[MACE-MPA-0 (machine-learned potential)] Zr2Al3Ge in Pmm2: conventional cell volume = 106.7 Å³, number of atoms in the cell = 6
[vdW-DF-cx] zinc lead phosphide Zn2PbP2 in No. 115: unit-cell volume = 97.02 Å³, number of formula units Z = 1, volume per atom = 19.40 Å³
[DFT (PBEsol)] palladium nickel silicide PdNiSi2 in No. 31: volume of the unit cell (Z = 2) = 106.0 Å³, volume per atom = 13.26 Å³
[DFT (r2SCAN)] Y-Mg-Ag compound Y2MgAg3 in No. 164: volume of the unit cell (Z = 2) = 265.0 Å³
[r2SCAN-L] Rh-Cu-Al compound Rh2CuAl in No. 225: unit-cell volume (16 atoms) = 211.1 Å³
[r2SCAN+U] Ni4CoO5 in I4/m: cell volume (20 atoms) = 185.0 Å³
[DFT (r2SCAN)] Rh-Cu-Al compound RhCu2Al4 in No. 65: volume of the unit cell = 199.3 Å³, number of atoms in the cell = 14
[PBE+D3(BJ)] BiAsSeTe2 in No. 160: unit-cell volume (hexagonal axes) = 425.8 Å³, number of atoms in the cell = 15
[rev-vdW-DF2] GeICl in No. 62: cell volume = 361.7 Å³, number of atoms in the cell = 12
[DFT (r2SCAN)] nickel titanium nitride NiTi6N4 in No. 63: unit cell volume = 480.5 Å³, number of atoms in the cell = 44
[DFT (r2SCAN)] Ba-Cu-Al compound Ba2Cu2Al in No. 71: conventional cell volume (Z = 2) = 282.9 Å³
[DFT (PBEsol)] PbZrO3 in P4mm: conventional cell volume (5 atoms) = 72.05 Å³
[hybrid DFT (HSE06)] KClF6 in No. 166: unit cell volume (hexagonal axes, 24 atoms) = 378.7 Å³
[DFT (r2SCAN)] barium gadolinium cobalt oxide BaGdCo2O5 in No. 123: unit cell volume = 114.1 Å³, number of atoms in the cell = 9
[r2SCAN+U] CoFeSiO4 in No. 36: volume of the conventional unit cell (Z = 8) = 575.1 Å³
[DFT (PBE)] TiMoSeS in P3m1: cell volume = 63.06 Å³, number of formula units Z = 1, volume per atom = 15.76 Å³
[DFT (r2SCAN)] Ti-Ru-Zn compound Ti2RuZn in No. 123: volume of the unit cell (Z = 1) = 59.28 Å³
[r2SCAN+rVV10] antiperovskite Mg3AsN in No. 221: cell volume (5 atoms) = 73.85 Å³
[PET-MAD-S 1.6 (machine-learned potential)] ScAlN2 in P2/m: unit cell volume (12 atoms) = 117.7 Å³
[DFT (r2SCAN)] praseodymium manganese cobalt silicide Pr2Mn3CoSi4 in No. 115: cell volume (10 atoms) = 174.1 Å³
[rMS-RPBEl] NiAs-type TiAs: unit-cell volume (Z = 2) = 70.52 Å³, volume per atom = 17.63 Å³
[vdW-DF-cx] CsSi3BP4 in No. 11: unit cell volume (Z = 2) = 372.4 Å³, volume per atom = 20.69 Å³
[r2SCAN+rVV10] Hg2SnSe4 in I-42m: unit cell volume = 405.2 Å³, number of formula units Z = 2
[LDA+U] AgTlVF6 in F-43m: unit cell volume (36 atoms) = 577.7 Å³, volume per atom = 16.05 Å³